## YUAs2 (R-3m)
PBE results
volume of the conventional unit cell (hexagonal axes): 292.8 Å³
number of atoms in the cell: 12

## Li2MgGeS4 (I-4)
r2SCAN results
unit cell volume: 333.2 Å³
number of formula units Z: 2